Computed values

orthorhombic SiS2 (Ibam), at 8 GPa by r²SCAN => effective mass of electrons 0.50 m₀
Zr2P3S (P4mm, tetragonal) by r²SCAN => formation enthalpy -1.24 eV/atom
NaPtAg (F-43m, cubic) by r²SCAN => formation enthalpy 0.24 eV/atom
Gd2S3-type scandium(III) oxide (Pnma, orthorhombic) by r²SCAN => mass per unit volume 4.44 g cm⁻³, decomposition energy ΔE_d (compound minus competing phases) 151 meV/atom, energy of cohesion 7.02 eV/atom [expt.: Sc2O3 (Ia-3): cohesive energy 7.07 eV per atom (heats of formation); Sc2O3 (cubic, Ia-3): density 3.841 g/cm³ (theoretical density)]
ScVCl4 (P2/c, monoclinic) by r2SCAN+U+rVV10 (remark: the magnetic order is undecided) => site magnetic moment (max.) 2.29 μ_B, saturation magnetization 0.17 T, magnitude of the spin polarisation of the Fermi-level density of states 100 %, energy of the lowest non-ferromagnetic order relative to the ferromagnetic state 0.0 meV per magnetic atom
CdCl2-type CoCl2 (R-3m) by r2SCAN+U+rVV10 fit to orders, Monte Carlo => antiferromagnetic ordering temperature T_N by total-energy mapping 20 K [expt.: Néel temperature 25 K (hexagonal layered)]
Ba2NCl (R-3m, rhombohedral) by HSE => theoretical minimum direct band gap 1.94 eV, mass per unit volume 4.85 g cm⁻³
BN (boron nitride) (F-43m, cubic) by PBE+D3 => hole effective mass (harmonic mean over directions) 0.522 m₀
KHS (potassium bisulfide) (P2_1/m, monoclinic) by the Bethe-Salpeter equation (on r2SCAN's bands) => total oscillator strength per unit volume of the lowest-energy bright exciton 0.16 per nm³, E(S_1) − E(T_1) 650.9 meV, polarization-maximized oscillator strength of the lowest bright excitonic transition 0.5 per nm³, Bethe-Salpeter binding energy E_b of the first singlet exciton 1.246 eV, energy of the first bright exciton relative to the lowest singlet exciton 74 meV
Na3MoF6 (P2_1/c, monoclinic) by r2SCAN+U => average volume per atom 13.1 Å^3/atom
KF (Fm-3m) by GGA-PBEsol => Voigt–Reuss–Hill shear modulus 18.41 GPa, E_VRH 46.84 GPa, elastic stiffness c11 72.67 GPa, elastic stiffness c12 14.97 GPa, elastic stiffness c44 13.52 GPa [expt.: shear modulus 16.88 GPa (rock salt, 298 K, Hill average of single-crystal constants, ultrasonic pulse), Young's modulus 41 GPa, C11 64.85 GPa (B1, single crystal, 298 K, adiabatic), C12 14.9 GPa (rock salt, single crystal), C44 12.5 GPa (rocksalt)]
Na2NiAlF7 weberite, +1.2% shear strain between [100] and [001] by GGA-PBEsol => maximum spin magnetic moment on a single atom 1.649 μ_B, E_strain 0.173 meV/atom, tangential stress 0.369 GPa [expt.: unstrained Na2NiAlF7 (phase not stated): ordered moment 1.1 μB (for Ni, 4.2 K, neutron diffraction)]
Ag2ZrCl6 (P-31c, trigonal) by DD-r2SCANH with spin-orbit coupling => theoretical energy gap 4.38 eV
ordered Ga0.5Al0.5Sb (P3m1, trigonal) by GGA-PBEsol => average volume per atom 28.9 Å^3/atom
TaW2Si6 (C2/m, monoclinic), (100) slab, 11.9 Å film by r²SCAN => average nearest-neighbor distance ⟨d_NN⟩ 2.562 Å, film thickness (nucleus to nucleus) 10.31 Å, min. internuclear distance 2.505 Å
Eu2ZnH4Br2 (C2, monoclinic) by the free ion's multiplets => 300 K effective moment of the f-block ion in the free-ion limit 7.9 μ_B